First-principles data

At the HSE06 level, Al1 B4 N1 P4 (R3m, no. 160) shows a HSE06 conduction-band complexity factor of 8.9, an effective mass m* of electrons along the axis of smallest mass from the HSE06 hybrid functional of 0.36 m_0, a maximum eigenvalue of the electron effective mass tensor at the HSE06 level of 0.42 m_0, a smallest HSE06 direct gap between the first and second conduction bands near the band edge of 0.34 eV, an assured HSE06 conduction-band complexity factor of 8.9 and an assured electron density-of-states effective mass (HSE06) of 1.71 m_0.